crystalline Pd3Zr gate on amorphous HfSiO4, with 4.5 interfacial O atoms per nm²
functional: r²SCAN with HSE06 band edges
remark: a learned potential made the glass; doubtful
p-SBH: 3.994 eV

Pd3Tl gate on amorphous HfO2
functional: r²SCAN with HSE06 band edges
remark: a learned potential made the glass; doubtful
p-SBH: 3.274 eV

RuTi gate on amorphous HfO2
functional: r²SCAN with HSE06 band edges
remark: a learned potential made the glass; doubtful
p-SBH: 4.02 eV

crystalline HfNb gate on amorphous HfSiO4, with 4.5 interfacial O atoms per nm²
functional: r²SCAN with HSE06 band edges
remark: a learned potential made the glass; doubtful
p-SBH: 4.879 eV

amorphous Mg0.6Nb0.4O1.16N0.29/GaN interface
functional: r²SCAN with hybrid band edges
remark: a learned potential made the glass
VBO (barrier for holes from GaN into Mg0.6Nb0.4O1.16N0.29): 0.824 eV

Au3Hf gate on amorphous HfO2
functional: r²SCAN with HSE06 band edges
remark: a learned potential made the glass; doubtful
p-SBH: 4.01 eV

Ir3Co gate on amorphous ZrO2
functional: r²SCAN with HSE06 band edges
remark: a learned potential made the glass; doubtful
p-SBH: 3.069 eV

amorphous Hf0.6Ca0.4O1.37N0.15 on 4H-SiC
functional: r²SCAN with hybrid band edges
remark: a learned potential made the glass
VBO (barrier for holes from 4H-SiC into Hf0.6Ca0.4O1.37N0.15): 1.706 eV

largely disordered Zr3Cr gate on amorphous ZrO2, with 4.5 interfacial O atoms per nm²
functional: r²SCAN with HSE06 band edges
remark: a learned potential made the glass; doubtful
p-SBH: 4.298 eV

largely disordered BeW gate on amorphous ZrO2, with 2 interfacial O atoms per nm²
functional: r²SCAN with HSE06 band edges
remark: a learned potential made the glass; doubtful
p-SBH: 3.89 eV

Ta3Pt gate on amorphous Al2O3
functional: r²SCAN with HSE06 band edges
remark: a learned potential made the glass; doubtful
p-SBH: 4.382 eV

largely disordered Tc3Ba on amorphous ZrO2 with 7 O/nm² between them
functional: r²SCAN with HSE06 band edges
remark: a learned potential made the glass; doubtful
p-SBH: 4.199 eV

crystalline Ru3Rh gate on amorphous ZrO2, with 2 interfacial O atoms per nm²
functional: r²SCAN with HSE06 band edges
remark: a learned potential made the glass; doubtful
p-SBH: 3.133 eV

crystalline HfC gate on amorphous HfO2, with 2 interfacial O atoms per nm²
functional: r²SCAN with HSE06 band edges
remark: a learned potential made the glass; doubtful
p-SBH: 2.595 eV

crystalline CrPd gate on amorphous HfSiO4, with 4.5 interfacial O atoms per nm²
functional: r²SCAN with HSE06 band edges
remark: a learned potential made the glass; doubtful
p-SBH: 3.415 eV

crystalline HfVN2 gate on amorphous HfO2, with 2 interfacial O atoms per nm²
functional: r²SCAN with HSE06 band edges
remark: a learned potential made the glass; doubtful
p-SBH: 4.228 eV